SevenNet-l3i5 (machine-learned potential) gives SrPbBr (space group R-3m) a unit cell volume (hexagonal axes, 18 atoms) of 636.5 Å³.